Calculated properties

compound	symmetry	theory	result
trizinc diarsenide	Pn-3m	PBEsol	cell volume V (Z = 2) 199.1 Å³; volume per atom 19.91 Å³
YCaSbO	P4/nmm	r²SCAN	cell volume 180.0 Å³; number of atoms in the cell 8; volume per atom 22.50 Å³
Al4P3N	Amm2	LDA	volume of the unit cell (Z = 2) 275.6 Å³; volume per atom 17.22 Å³
SbGaAs2	R3m	PBEsol	volume of the conventional unit cell (hexagonal axes, Z = 3) 334.2 Å³
Cd10GdNaO8S4	P1	r²SCAN	unit cell volume (Z = 1) 456.5 Å³; volume per atom 19.02 Å³
ScTiPt	P-62m	PBEsol	unit cell volume 162.7 Å³; number of formula units Z 3; volume per atom 18.08 Å³
Cd2CuI5	Cmcm	r2SCAN+rVV10	unit cell volume 1112 Å³; number of atoms in the cell 32
sodium lutetium sulfide	R-3m	PET-OMat-S (machine-learned potential)	unit cell volume (hexagonal axes, Z = 3) 263.4 Å³
ordered Si0.5Ge0.5	P21	PET-OMat-S (machine-learned potential)	unit-cell volume (12 atoms) 237.8 Å³
Ga3MgBa	I-4m2	HISS	unit cell volume 236.2 Å³; number of atoms in the cell 10; volume per atom 23.62 Å³
ordered Zr0.5Ti0.5Si	P21/m	r²SCAN	unit cell volume 130.3 Å³; number of atoms in the cell 8; volume per atom 16.29 Å³
CuCoAgIr	P3m1	PBEsol	cell volume V 53.55 Å³; number of formula units Z 1